{"formula": "LaCuSi2", "sg": "Cmcm", "xc": "r2SCAN meta-GGA", "CIE 1976 lightness": 79, "CIE a*": 0.00, "CIELAB b*": 5, "C* (CIELAB color)": 5}
{"formula": "Sc3MgGa2", "sg": "P4/mmm", "xc": "r2SCAN meta-GGA", "CIE 1976 lightness": 81, "CIE a*": 0.00, "CIELAB b*": 6, "C* (CIELAB color)": 6}
{"formula": "HfMnGe", "sg": "I4/mmm", "xc": "r2SCAN meta-GGA", "CIE 1976 lightness": 72, "CIE a*": 4, "CIELAB b*": 0.00, "C* (CIELAB color)": 4}
{"formula": "AgTa2Te4", "sg": "Pm", "xc": "r2SCAN+rVV10", "CIE 1976 lightness": 66, "CIE a*": 4, "CIELAB b*": -2, "C* (CIELAB color)": 5}
{"formula": "Ti4AlPN2", "sg": "P-6m2", "xc": "r2SCAN meta-GGA", "CIE 1976 lightness": 78, "CIE a*": -2, "CIELAB b*": -1, "C* (CIELAB color)": 2}
{"formula": "YSc6Zr", "sg": "P-6m2", "xc": "r2SCAN meta-GGA", "CIE 1976 lightness": 79, "CIE a*": 2, "CIELAB b*": -3, "C* (CIELAB color)": 4}
{"formula": "ordered Ba0.5Sr0.5CuSn2", "sg": "Amm2", "xc": "r2SCAN meta-GGA", "CIE 1976 lightness": 75, "CIE a*": -1, "CIELAB b*": 4, "C* (CIELAB color)": 4}
{"formula": "Zr4InAsN2", "sg": "P-6m2", "xc": "r2SCAN meta-GGA", "CIE 1976 lightness": 77, "CIE a*": 3, "CIELAB b*": 0.00, "C* (CIELAB color)": 3}